Na3PrHo2Se6 in C2/m
functional: r2SCAN+rVV10
electron effective mass along a: 0.45 m₀
electron m* (∥ b): 0.45 m₀
effective electron mass along c*: 0.65 m₀

Fd-3m La2Zr2O7(110) on R-3m SnSb2Te4(0001)
functional: r2SCAN+rVV10 with HSE06 band edges
valence band offset E_v(La2Zr2O7) − E_v(SnSb2Te4): -1.91 eV
conduction band offset E_c(La2Zr2O7) − E_c(SnSb2Te4): 3.41 eV

Sc7B10S2 in P-6m2, (0001) surface
functional: r2SCAN
surface energy per unit area: 1.65 J m-2

Ba2NiC2 in P-3m1
functional: r2SCAN
C_abs/V of a small sphere in water (400–700 nm): 20 μm²/μm³
C_abs/V of a small sphere in water (700–1350 nm): 7.8 μm²/μm³